Q: What does r2SCAN shifted to the HSE06 gap give for SiO2 [I4/mmm]?
A: The direct absorption edge (α = 1 μm⁻¹) is 9.16 eV, the calculated onset energy in excess of the band gap E_g is 1.91 eV, the direct absorption edge (α = 10 μm⁻¹) is 9.51 eV, the direct optical absorption coefficient α at λ = 589 nm is 0.00 per μm and the η_max of an ideal 0.5 μm thick solar cell (direct transitions only) is 0.0 %.

Task: estimate the r2SCAN+rVV10 shifted to the HSE06 gap result for TiCr2O8 [C2/c].
Answer: direct absorption edge (α = 1 μm⁻¹) 3.75 eV, calculated onset energy in excess of the band gap E_g 0.05 eV, direct absorption edge (α = 10 μm⁻¹) 3.82 eV, direct optical absorption coefficient α at λ = 589 nm 0.00 per μm and η_max of an ideal 0.5 μm thick solar cell (direct transitions only) 0.4 %

Task: estimate the r2SCAN shifted to the HSE06 gap + spin-orbit coupling result for ZnTlKBr4 [P2_1/m].
Answer: direct absorption edge (α = 1 μm⁻¹) 4.51 eV, calculated onset energy in excess of the band gap E_g 0.03 eV, direct absorption edge (α = 10 μm⁻¹) 4.63 eV, direct optical absorption coefficient α at λ = 589 nm 0.00 per μm and η_max of an ideal 0.5 μm thick solar cell (direct transitions only) 0.0 %

Q: What does r2SCAN shifted to the HSE06 gap give for Au2Cs3Br [Immm]?
A: The direct absorption edge (α = 1 μm⁻¹) is 3.23 eV, the calculated onset energy in excess of the band gap E_g is 0.13 eV, the direct absorption edge (α = 10 μm⁻¹) is 3.43 eV, the direct optical absorption coefficient α at λ = 589 nm is 0.00 per μm and the η_max of an ideal 0.5 μm thick solar cell (direct transitions only) is 2.5 %.

Q: What does r2SCAN shifted to the HSE06 gap give for AlBiO3 [P4mm]?
A: The direct absorption edge (α = 1 μm⁻¹) is 3.57 eV, the calculated onset energy in excess of the band gap E_g is 0.62 eV, the direct absorption edge (α = 10 μm⁻¹) is 4.68 eV, the direct optical absorption coefficient α at λ = 589 nm is 0.00 per μm and the η_max of an ideal 0.5 μm thick solar cell (direct transitions only) is 0.8 %.

Q: What does r2SCAN+rVV10 shifted to the HSE06 gap give for C9H13ClN2O6 [P2_1]?
A: The direct absorption edge (α = 1 μm⁻¹) is 3.70 eV, the calculated onset energy in excess of the band gap E_g is 0.01 eV, the direct absorption edge (α = 10 μm⁻¹) is 3.72 eV, the direct optical absorption coefficient α at λ = 589 nm is 0.00 per μm and the η_max of an ideal 0.5 μm thick solar cell (direct transitions only) is 0.6 %.

Q: What does r2SCAN+rVV10 shifted to the HSE06 gap give for PbBaI4 [C2/m]?
A: The direct absorption edge (α = 1 μm⁻¹) is 3.56 eV, the calculated onset energy in excess of the band gap E_g is 0.20 eV, the direct absorption edge (α = 10 μm⁻¹) is 4.09 eV, the direct optical absorption coefficient α at λ = 589 nm is 0.00 per μm and the η_max of an ideal 0.5 μm thick solar cell (direct transitions only) is 0.9 %.

Q: What does r2SCAN shifted to the HSE06 gap give for Li5SbO5 [C2/m]?
A: The direct absorption edge (α = 1 μm⁻¹) is 5.66 eV, the calculated onset energy in excess of the band gap E_g is 0.70 eV, the direct absorption edge (α = 10 μm⁻¹) is 5.99 eV, the direct optical absorption coefficient α at λ = 589 nm is 0.00 per μm and the η_max of an ideal 0.5 μm thick solar cell (direct transitions only) is 0.0 %.

Task: estimate the r2SCAN+rVV10 shifted to the HSE06 gap result for MgTl3Rb3Cl8 [R-3m].
Answer: direct absorption edge (α = 1 μm⁻¹) 4.92 eV, calculated onset energy in excess of the band gap E_g 0.12 eV, direct absorption edge (α = 10 μm⁻¹) 5.15 eV, direct optical absorption coefficient α at λ = 589 nm 0.00 per μm and η_max of an ideal 0.5 μm thick solar cell (direct transitions only) 0.0 %

Task: estimate the r2SCAN+rVV10 shifted to the HSE06 gap result for MoNF3 [P-1].
Answer: direct absorption edge (α = 1 μm⁻¹) 4.18 eV, calculated onset energy in excess of the band gap E_g 0.42 eV, direct absorption edge (α = 10 μm⁻¹) 4.22 eV, direct optical absorption coefficient α at λ = 589 nm 0.00 per μm and η_max of an ideal 0.5 μm thick solar cell (direct transitions only) 0.1 %

Q: What does r2SCAN shifted to the HSE06 gap give for W2EuRbO8 [C2/c]?
A: The direct absorption edge (α = 1 μm⁻¹) is 3.36 eV, the calculated onset energy in excess of the band gap E_g is 0.04 eV, the direct absorption edge (α = 10 μm⁻¹) is 3.68 eV, the direct optical absorption coefficient α at λ = 589 nm is 0.00 per μm and the η_max of an ideal 0.5 μm thick solar cell (direct transitions only) is 1.9 %.

Q: What does r2SCAN shifted to the HSE06 gap + spin-orbit coupling give for HfBiSbO6 [P-31c]?
A: The direct absorption edge (α = 1 μm⁻¹) is 3.34 eV, the calculated onset energy in excess of the band gap E_g is 0.15 eV, the direct absorption edge (α = 10 μm⁻¹) is 4.05 eV, the direct optical absorption coefficient α at λ = 589 nm is 0.00 per μm and the η_max of an ideal 0.5 μm thick solar cell (direct transitions only) is 2.0 %.

Task: estimate the r2SCAN shifted to the HSE06 gap result for Na2KH3 [P-3m1].
Answer: direct absorption edge (α = 1 μm⁻¹) 4.59 eV, calculated onset energy in excess of the band gap E_g 0.05 eV, direct absorption edge (α = 10 μm⁻¹) 5.03 eV, direct optical absorption coefficient α at λ = 589 nm 0.00 per μm and η_max of an ideal 0.5 μm thick solar cell (direct transitions only) 0.0 %

Q: What does r2SCAN+U shifted to the HSE06 gap give for MoY3O6 [R-3]?
A: The direct absorption edge (α = 1 μm⁻¹) is 3.60 eV, the calculated onset energy in excess of the band gap E_g is 0.34 eV, the direct absorption edge (α = 10 μm⁻¹) is 5.65 eV, the direct optical absorption coefficient α at λ = 589 nm is 0.00 per μm and the η_max of an ideal 0.5 μm thick solar cell (direct transitions only) is 0.7 %.

Task: estimate the r2SCAN shifted to the HSE06 gap result for smithsonite (ZnCO3) [R-3c].
Answer: direct absorption edge (α = 1 μm⁻¹) 6.85 eV, calculated onset energy in excess of the band gap E_g 1.02 eV, direct absorption edge (α = 10 μm⁻¹) 7.27 eV, direct optical absorption coefficient α at λ = 589 nm 0.00 per μm and η_max of an ideal 0.5 μm thick solar cell (direct transitions only) 0.0 %

Q: What does r2SCAN shifted to the HSE06 gap give for Ba3In(BO3)3 [R-3]?
A: The direct absorption edge (α = 1 μm⁻¹) is 6.12 eV, the calculated onset energy in excess of the band gap E_g is 0.65 eV, the direct absorption edge (α = 10 μm⁻¹) is 6.40 eV, the direct optical absorption coefficient α at λ = 589 nm is 0.00 per μm and the η_max of an ideal 0.5 μm thick solar cell (direct transitions only) is 0.0 %.